First-principles data

We ran r2SCAN+rVV10 on C$_{11}$H$_{16}$N$_4$O$_2$S [P$\bar{1}$, triclinic] and found that its unit cell volume (68 atoms) is 616.1 Å³.
We ran r2SCAN+rVV10 on K2LiAuO2 [P4/mmm] and found that its unit cell volume (Z = 1) is 114.7 Å³.
When WIrS [Pmn2$_1$, orthorhombic] is calculated with PET-MAD-S 1.6 (machine-learned potential) (remark: doubtful: it relaxed to a cell whose proportions differ from the given one's by over 8%), the unit cell volume is 104.7 Å³, the number of atoms in the cell is 6 and the volume per atom is 17.46 Å³.
We ran r2SCAN+U on orthorhombic W$_3$Al$_2$O$_{12}$ and found that its unit cell volume is 1048 Å³ and its number of atoms in the cell is 68.
When Sc$_3$B$_2$NS [R3m, rhombohedral] is calculated with r²SCAN, the unit cell volume (hexagonal axes, Z = 3) is 261.4 Å³ and the volume per atom is 12.45 Å³.
We ran LDA on Sn$_2$W [P6$_2$22, hexagonal] and found that its unit cell volume (9 atoms) is 168.7 Å³.
When NbBiO$_4$ [C2, monoclinic] is calculated with r2SCAN+SOC, the unit cell volume (Z = 2) is 185.5 Å³.
We ran SevenNet-0 (machine-learned potential) on Pt$_6$MoNb [P$\bar{6}$m2, hexagonal] and found that its unit cell volume is 126.8 Å³, its number of atoms in the cell is 8 and its volume per atom is 15.85 Å³.
We ran HSEsol on AgCoSe2 [I-42d] (remark: doubtful) and found that its unit cell volume (Z = 4) is 368.6 Å³ and its volume per atom is 23.04 Å³.
When LaScAl2O6 [R32] is calculated with SevenNet-l3i5 (machine-learned potential), the unit cell volume (hexagonal axes, 30 atoms) is 314.8 Å³.
We ran PBEsol on NbEr [P$\bar{6}$m2, hexagonal] and found that its unit cell volume (Z = 1) is 42.67 Å³.
We ran r²SCAN on RuNbTi$_4$ [C2/m, monoclinic] and found that its unit cell volume (12 atoms) is 195.5 Å³.
When ZnLa$_2$BaS$_5$ [I4/mcm, tetragonal] is calculated with PBE, the unit cell volume is 882.0 Å³ and the number of formula units Z is 4.
We ran r²SCAN on NbBiPb$_2$O$_6$ [C2/m, monoclinic] and found that its unit cell volume is 301.0 Å³ and its number of formula units Z is 2.
When Ba6TeO6(O2)3 [R-3] is calculated with r²SCAN, the unit cell volume (hexagonal axes) is 1047 Å³ and the number of formula units Z is 3.
When Rb4OIBr [I4mm, No. 107] is calculated with r2SCAN+rVV10, the unit cell volume is 519.8 Å³ and the number of atoms in the cell is 14.
When PtFeSi$_4$ [R$\bar{3}$m, rhombohedral] is calculated with PET-OMat-S (machine-learned potential), the unit cell volume (hexagonal axes, Z = 3) is 260.7 Å³ and the volume per atom is 14.48 Å³.
We ran PBE on AlInYN$_3$ [P3m1, trigonal] and found that its unit cell volume is 72.50 Å³ and its number of atoms in the cell is 6.
We ran optB88-vdW on Cd$_4$STe$_3$ [Cm, monoclinic] and found that its unit cell volume (16 atoms) is 522.1 Å³ and its volume per atom is 32.63 Å³.
We ran vdW-DF3-opt2 on Zr3Te2Se [R32] and found that its unit cell volume (hexagonal axes, Z = 3) is 405.9 Å³.
We ran LDA on hcp Mg [P63/mmc] and found that its unit cell volume is 44.52 Å³, its number of atoms in the cell is 2 and its volume per atom is 22.26 Å³.
When fcc Ni is calculated with OFR2, the unit cell volume (4 atoms) is 41.55 Å³ and the volume per atom is 10.39 Å³.
We ran r2SCAN+rVV10 on Mg2Zr2N3 [R-3m] and found that its unit cell volume (hexagonal axes) is 276.4 Å³, its number of formula units Z is 3 and its volume per atom is 13.16 Å³.
We ran PBE on Zr$_4$Ca$_4$S$_7$O$_5$ [P1, triclinic] and found that its unit cell volume (20 atoms) is 397.3 Å³.
When AlW$_3$ [Pm$\bar{3}$n, cubic] is calculated with r²SCAN, the unit cell volume (Z = 2) is 122.6 Å³.
We ran r²SCAN on EuSiO$_3$ [Pm$\bar{3}$m, cubic] and found that its unit cell volume is 49.60 Å³ and its number of formula units Z is 1.
We ran r²SCAN on Ba2AgP [R-3m] and found that its unit cell volume (hexagonal axes, 12 atoms) is 464.9 Å³.
When CaPt [Cmcm] is calculated with r²SCAN, the unit cell volume (Z = 4) is 182.4 Å³.
We ran PET-MAD-S 1.6 (machine-learned potential) on SrCaIr2In8 [Pmm2] and found that its unit cell volume is 283.9 Å³ and its number of atoms in the cell is 12.
We ran SevenNet-l3i5 (machine-learned potential) on Mn2CoNi [P4/mmm] and found that its unit cell volume is 47.63 Å³ and its number of formula units Z is 1.
We ran r²SCAN on Nb$_2$MgO$_4$ [Cm, monoclinic] and found that its unit cell volume (14 atoms) is 156.9 Å³ and its volume per atom is 11.21 Å³.
We ran r2SCAN+rVV10 on Ga$_3$S$_7$ [P2$_1$, monoclinic] and found that its unit cell volume is 1918 Å³ and its number of formula units Z is 8.